DFT results

## B2 PtMn in Pm-3m, No. 221
PBE results
remark: not the ground state
unit-cell volume: 30.36 Å³
number of atoms in the cell: 2

## Co2AgAl in P3m1
r²SCAN results
unit-cell volume: 53.67 Å³
number of formula units Z: 1

## CaZn5 in Cmcm
r²SCAN results
volume of the unit cell (Z = 4): 425.8 Å³
volume per atom: 17.74 Å³

## yttrium tantalum oxide (YTaO4) in P-4m2, No. 115
SevenNet-l3i5 (machine-learned potential) results
unit cell volume (Z = 1): 69.72 Å³
volume per atom: 11.62 Å³

## lithium rhodium selenide (LiRhSe2) in R-3m, No. 166
HSE06 results
unit cell volume (hexagonal axes, Z = 3): 218.7 Å³

## Pt-Cu compound PtCu in Pm-3m, No. 221
PBEsol results
volume of the conventional unit cell: 26.35 Å³
number of formula units Z: 1
volume per atom: 13.18 Å³

## C14H11O4Rb in C2/c, No. 15
r2SCAN+rVV10 results
cell volume (Z = 4): 1219 Å³

## monoclinic Co3Se4
PBEsol results
conventional cell volume (Z = 2): 214.1 Å³

## PdCuAl2 in P-3m1
EAM (force field) results
conventional cell volume (4 atoms): 69.49 Å³

## Ba2SiSe3S in P21
r2SCAN+rVV10 results
cell volume (Z = 2): 408.4 Å³
volume per atom: 29.17 Å³

## RbAgHgTe2 in I-4m2
r2SCAN+rVV10 results
unit cell volume: 315.4 Å³
number of formula units Z: 2
volume per atom: 31.54 Å³

## Cs2RuClBr5 in I4mm, No. 107
PET-OMat-S (machine-learned potential) results
unit cell volume (18 atoms): 652.6 Å³